Computed values

Al-Si-B-O glass (cation ratio Al:Si:B = 50:34:16) / r2SCAN+rVV10 (remark: a learned potential made the glass) / constant-volume specific heat (harmonic approximation, 500 K) 1.02 J/g·K / constant-volume specific heat (harmonic approximation, 600 K) 1.09 J/g·K